Simulation summary

According to DFT (PBEsol), Ba5P2OSe (P4/mmm, No. 123) has an average electron effective mass of 0.27 m0.
At the DFT (r2SCAN) level, Cs2Zn(N3)4 (Pca2_1, No. 29) shows an average electron effective mass of 4.20 m0.
According to r²SCAN+rVV10, Cs2SnP2 (Ibam) has an average electron effective mass of 1.00 m0.
According to SG4, cubic perovskite strontium stannate has an average electron effective mass of 0.20 m0.
At the rev-vdW-DF2 level, a freestanding sheet of CaBi2O4 (R-3m, No. 166) (1 layer) (remark: doubtful) shows an average electron effective mass of 1.95 m0.
According to r²SCAN+U+rVV10, potassium hexachloromanganate(II) (K4MnCl6) (Im-3m, No. 229) has an average electron effective mass of 0.49 m0.
According to r²SCAN+rVV10, C24H46Cl2P2Pd (P-1, No. 2) has an average electron effective mass of 1.90 m0.
According to EV93, Mg5Hg3S8 (P3m1) has an average electron effective mass of 0.25 m0.
According to r²SCAN+rVV10, CHAgO2 (Pccn, No. 56) has an average electron effective mass of 2.00 m0.
According to TASK, arsenic monosulfide (AsS) (C2/c, No. 15) (at 4.5 GPa) has an average electron effective mass of 0.60 m0.
At the DFT (r2SCAN) level, Dy4B6O15 (C2/c, No. 15) shows an average electron effective mass of 1.70 m0.
At the r²SCAN+rVV10 level, CsAgRuCl6 (C2, No. 5) shows an average electron effective mass of 23.00 m0.
At the DFT (r2SCAN) level, yttrium niobate (YNbO4) (P2/c, No. 13) shows an average electron effective mass of 2.40 m0.
At the r²SCAN+U level, Rb2CrU3O12 (R-3m, No. 166) shows an average electron effective mass of 7.00 m0.
At the SCAN level, In5AlP5As (P3m1) (on the lattice of Ga5AlP5As) shows an average electron effective mass of 0.37 m0.
At the DFT (r2SCAN) level, Li3Ce3NpS8 (R-3m, No. 166) shows an average electron effective mass of 6.20 m0.
At the SOGGA level, Cd4SrO5 (I4/m, No. 87) (remark: doubtful: the gap is so narrow that the bands may be inverted) shows an average electron effective mass of 0.17 m0.
According to r²SCAN+rVV10, NdUBr6 (Amm2, No. 38) has an average electron effective mass of 0.77 m0.
According to r²SCAN+rVV10, As2TeSe2 (R-3m, No. 166) has an average electron effective mass of 0.10 m0.
At the DFT (r2SCAN) level, YScN2 (Pmmn) (remark: doubtful) shows an average electron effective mass of 0.22 m0.
According to TASK, Sr6As3P (Cm) has an average electron effective mass of 0.43 m0.
At the r²SCAN+rVV10 level, KCu2ICl2 (P2_1/m, No. 11) shows an average electron effective mass of 0.43 m0.
According to r²SCAN+rVV10, C16H12I2 (R-3m, No. 166) has an average electron effective mass of 1.40 m0.
At the r²SCAN+rVV10 level, Ca8As5Cl (I-4, No. 82) shows an average electron effective mass of 0.73 m0.